Calculated properties

[r²SCAN] Ca3CuOsO6 (R-3c): total magnetic moment per formula unit = 0.00 μB
[r²SCANh] monoclinic Sn8MoO12(SO4)7 (No. 5): total spin moment per formula unit = 0.00 μB
[HSEsol] triclinic CuFeRh2F12 (No. 2) (remark: another spin order may be lower): total magnetic moment = 7.00 μB/formula unit
[rev-vdW-DF2] MnSeO4 (Pnma) (remark: not the ground state): net moment per formula unit = 5.00 μB
[PBEsol] cubic Ti2Rh6B (No. 225): magnetic moment = 0.00 μB per formula unit
[r²SCAN+rVV10] Bi2GeSe4 (R3m): magnetic moment per formula unit = 0.00 μB
[r²SCAN+rVV10] rhombohedral KCdBr3 (No. 148): magnetic moment = 0.00 μB per formula unit
[rev-vdW-DF2] NH4Cl (R3m): magnetic moment = 0.00 μB per formula unit
[r²SCAN+rVV10] cubic Ga3Se4 (No. 215): total magnetic moment = 0.00 μB/formula unit
[r²SCAN] cubic ScMgCu4 (No. 216): net moment m per formula unit = 0.00 μB
[r²SCAN+U] triclinic Ti9O17 (No. 2): net magnetic moment = 0.00 μB/formula unit
[r²SCAN] monoclinic Ti5TaN6 (No. 12): total magnetic moment = 0.00 μB per formula unit
[r²SCAN] kagome CoSn: magnetic moment per formula unit = 0.00 μB
[MGGAC] K3NiO2 (P42/mnm): total spin moment = 1.00 μB per formula unit
[r²SCAN] triclinic Sr4BiOsV6O22 (No. 1) (remark: the magnetic order is undecided): net moment per formula unit = 1.00 μB
[r²SCAN] rhombohedral ZnIn2GeN4 (No. 160): magnetic moment = 0.00 μB/formula unit
[r²SCAN] trigonal SrCa2P2 (No. 164): total magnetic moment = 0.00 μB/formula unit
[r²SCAN] Li2Zr3Sn3N (P63/mcm): total magnetic moment per formula unit = 0.00 μB
[r²SCAN+rVV10] tetragonal KBaZn2Sb4 (No. 99): total magnetic moment = 0.00 μB/formula unit
[PBEsol] orthorhombic IrCr2AsO8 (No. 65) (remark: another spin order may be lower): total magnetic moment = 4.00 μB/formula unit
[r²SCAN] CrNi5P (P4/mmm): net magnetic moment = 3.20 μB per formula unit
[r²SCAN+rVV10] orthorhombic Bi2O3 (No. 62): net magnetic moment = 0.00 μB/formula unit
[r²SCAN+rVV10] cubic Cs2NaSbBr6 (No. 225): total magnetic moment per formula unit = 0.00 μB
[LDA] tetragonal CsFe2As2 (No. 139) (remark: the magnetic order is undecided): net moment = 1.23 μB/formula unit